First-principles data

Q: What does r2SCANh give for n = 2 Ruddlesden–Popper Sr$_{3}$Ti$_{2}$O$_{7}$?
A: The cell volume (24 atoms) is 307.4 Å³.

Task: estimate the mBEEF result for KMgRhH$_{6}$ (space group F$\bar{4}$3m).
Answer: conventional cell volume 385.0 Å³ and number of formula units Z 4

Q: What does DFT (PBEsol) give for wurtzite LiBr?
A: The unit cell volume is 98.01 Å³, the number of formula units Z is 2 and the volume per atom is 24.50 Å³.

Task: estimate the optB88-vdW result for defect chalcopyrite ZnGa$_{2}$Se$_{4}$.
Answer: unit cell volume (14 atoms) 353.7 Å³